Computed values

HSE06 hybrid DFT run on RbBiCl3F in No. 8 finished: calculated bandgap energy = 4.50 eV
r2SCAN meta-GGA run on Rh2InAl in No. 123 finished: zz component of the Rh electric-field-gradient tensor in its principal axis system = 2.16 ×10²¹ V/m², electric field gradient asymmetry η at the rhodium nucleus = 0.00, zz component of the In electric-field-gradient tensor in its principal axis system = -3.77 ×10²¹ V/m², electric field gradient asymmetry η at the indium nucleus = 0.00, absolute value of the nuclear quadrupole coupling constant of indium = 70.4 MHz, frequency of the uppermost In NQR line = 11.7 MHz
DFT (PBEsol) run on TiIrRhIn in No. 119, -1% biaxial strain in the (001) plane finished: min. optical phonon freq. at Γ (imag. as negative) = 139.5 1/cm
r2SCAN+rVV10 run on Rb2MnF5 in P4/mmm, neutral Rb vacancy, 32-atom cell finished: calculated largest E_g near the Fermi energy = 1.840 eV, calculated HOMO-LUMO energy gap ΔE_HL = 0.000 eV
r2SCAN+rVV10 run on SnGe2Sb2Te6 in No. 160, at 4 GPa finished: average volume per atom = 27.9 A^3/atom
r2SCAN meta-GGA run on La2Zn7Ga in No. 115 finished: zz component of the La electric-field-gradient tensor in its principal axis system = 6.38 ×10²¹ V/m², electric field gradient asymmetry η at the lanthanum nucleus = 0.38, absolute value of the nuclear quadrupole coupling constant of lanthanum = 31.8 MHz, frequency of the uppermost La NQR line = 6.71 MHz, zz component of the Ga electric-field-gradient tensor in its principal axis system = -5.55 ×10²¹ V/m², electric field gradient asymmetry η at the gallium nucleus = 0.00
DD-RSH-CAM run on benitoite-type BaSi4O9, Ru_Si center (4-fold site), 1 in 8 finished: calculated largest E_g near the Fermi energy = 6.296 eV, calculated HOMO-LUMO energy gap ΔE_HL = 6.296 eV
r2SCAN meta-GGA run on InZr3N2 in No. 194 finished: magnetization M = 0.00 μ_B/atom
HSE06 hybrid DFT run on C3H6KO7P in No. 19 finished: calculated bandgap energy = 6.71 eV
r2SCAN meta-GGA run on K2CdNpO6 in Fm-3m finished: N(E_F) including spin-orbit coupling = 0.54 per eV per atom
r2SCAN meta-GGA run on Y3Pd8In in No. 160 finished: Y 4d partial density of states at the Fermi level per eV per Y atom = 0.67, Pd 4d partial density of states at the Fermi level per eV per Pd atom = 0.34, In 5s partial density of states at the Fermi level per eV per In atom = 0.049, In 5p partial density of states at the Fermi level per eV per In atom = 0.88
r2SCAN meta-GGA run on La2RhCu3Sn4 in No. 115 finished: La 5d partial density of states at the Fermi level per eV per La atom = 0.63, La 4f partial density of states at the Fermi level per eV per La atom = 0.096, Rh 4d partial density of states at the Fermi level per eV per Rh atom = 0.82, Cu 3d partial density of states at the Fermi level per eV per Cu atom = 0.10, Sn 5s partial density of states at the Fermi level per eV per Sn atom = 0.060, Sn 5p partial density of states at the Fermi level per eV per Sn atom = 0.34